{"compound": "MnFePtNi9", "space_group": "Amm2", "method": "DFT-PBEsol", "remark": "another spin order may be lower", "net moment per formula unit [μB]": 11.52}
{"compound": "Ga15RhON15", "space_group": "Cm", "method": "DFT-r2SCAN", "net moment per formula unit [μB]": 0.00}
{"compound": "Ti25Mo5N29", "space_group": "P4/m", "method": "DFT-r2SCAN", "net moment per formula unit [μB]": 0.00}
{"compound": "TiSn2", "space_group": "I4/mmm", "method": "DFT-r2SCAN", "net moment per formula unit [μB]": 0.00}
{"compound": "HoPd2Si", "space_group": "Pnma", "method": "DFT-r2SCAN", "remark": "4f moments left out", "net moment per formula unit [μB]": 0.00}
{"compound": "MnAl", "space_group": "Cmcm", "method": "SCAN+rVV10", "remark": "another spin order may be lower", "net moment per formula unit [μB]": 3.08}
{"compound": "Au2TaF3", "space_group": "Cm", "method": "DFT-r2SCAN", "remark": "the magnetic order is undecided", "net moment per formula unit [μB]": 0.21}
{"compound": "(SClF2)(AsF6)", "space_group": "P21", "method": "r2SCAN+D4", "net moment per formula unit [μB]": 0.00}
{"compound": "Rb2Ni3PbF12", "space_group": "R-3m", "method": "DFT-r2SCAN", "remark": "another spin order may be lower", "net moment per formula unit [μB]": 2.00}
{"compound": "BaLa2Se4", "space_group": "I-42d", "method": "DFT-HSE06", "net moment per formula unit [μB]": 0.00}
{"compound": "Ni3In", "space_group": "Pm-3m", "method": "r2SCAN+rVV10", "net moment per formula unit [μB]": 0.93}
{"compound": "Ni3Fe2Cu3", "space_group": "Cmmm", "method": "DFT-r2SCAN", "remark": "another spin order may be lower", "net moment per formula unit [μB]": 8.45}
{"compound": "CsCoB3F12", "space_group": "Cm", "method": "DFT-r2SCAN", "remark": "another spin order may be lower", "net moment per formula unit [μB]": 2.99}
{"compound": "LaCoNi", "space_group": "Imma", "method": "DFT-PBEsol", "net moment per formula unit [μB]": 0.23}
{"compound": "La2GeTe", "space_group": "R-3m", "method": "r2SCAN+rVV10", "net moment per formula unit [μB]": 0.00}
{"compound": "Mn3Al2Si4", "space_group": "C2", "method": "DFT-r2SCAN", "net moment per formula unit [μB]": 0.00}
{"compound": "Ta2AlCo5", "space_group": "C222", "method": "OFR2", "remark": "another spin order may be lower", "net moment per formula unit [μB]": 2.48}
{"compound": "ZnCrTiSe3S", "space_group": "P41", "method": "r2SCAN+rVV10", "remark": "the magnetic order is undecided", "net moment per formula unit [μB]": 4.00}
{"compound": "Fe3Co2", "space_group": "Fmmm", "method": "DFT-PBEsol", "remark": "doubtful; another spin order may be lower", "net moment per formula unit [μB]": 8.1}
{"compound": "wurtzite MnTe", "method": "DFT-HSE06", "remark": "not the ground state", "net moment per formula unit [μB]": 5.00}
{"compound": "AlB2-type MnB2", "method": "HISS", "net moment per formula unit [μB]": 0.00}
{"compound": "Ba2MnO2(BO3)", "space_group": "Ima2", "method": "r2SCAN+U+rVV10", "remark": "the magnetic order is undecided", "net moment per formula unit [μB]": 4.00}
{"compound": "YGe2", "space_group": "P6/mmm", "method": "DFT-PBE", "net moment per formula unit [μB]": 0.00}
{"compound": "BaGe6", "space_group": "Cmcm", "method": "DFT-r2SCAN", "net moment per formula unit [μB]": 0.00}